DFT results

Mo2RhIr (Pmmm)
functional: GGA-PBEsol
longitudinal speed of sound in a polycrystal: 6.326 km/s
transverse speed of sound in a polycrystal: 3.611 km/s
elastic Debye temperature: 491.1 K